We ran EAM (force field) on FeCo4Pd3 (I4/mmm) and found that its C44 is 92.05 GPa, its maximum zone-centre phonon frequency ω_max of the modelled cell is 265.2 cm⁻¹, its Poisson's ratio (Voigt–Reuss–Hill average) is 0.355, its isotropic aggregate VP is 5.073 km s⁻¹, its polycrystalline transverse sound velocity is 2.403 km s⁻¹ and its ΘD (elastic) is 344.4 K.

We ran r²SCAN+rVV10 on tungsten dibromide dioxide (Cc) and found that its volume per atom is 22.2 Å^3/atom.

We ran r²SCAN+rVV10 shifted to the HSE06 gap on magnesium antimonide (R-3c) and found that its theoretical excess of the optical onset over the energy gap is 1.60 eV, its direct optical absorption onset E_onset at 10 μm⁻¹ is 2.35 eV, its absorption coefficient at 589 nm from direct transitions is 3.0 per μm and its photovoltaic efficiency limit of a 0.5 μm film from direct optical transitions is 2.7 %.

When the (11-20) facet of PtCo2Te6 (P-31m) (13.4 Å thick film) is calculated with BEEF-vdW (remark: doubtful: it includes the strain energy of another functional's geometry), the surface energy γ is 0.66 J/m2.

We ran DFT-r2SCAN on Sr2Au3Al (Fmmm) and found that its total DOS at the Fermi energy calculated with SOC is 0.48 per eV per atom.

When Ta3NbW2 (P4/mmm) is calculated with DFT (LDA), the DOS within ~0.2 eV of EF is 0.909 states/eV per atom.

When Gd2Te4SO14 (P-1) is calculated with DFT-r2SCAN, the stiffness matrix element C45 is -1.5 GPa, the stiffness matrix element C46 is 3.5 GPa and the stiffness matrix element C56 is -0.8 GPa.

We ran r²SCAN+rVV10 on a hexagonal Li3P(0001)/rhombohedral NiBr2(0001) junction and found that its work of separation is 0.41 J/m2, its minimum interfacial distance is 2.71 Å and its interface dipole is -1.77 eV.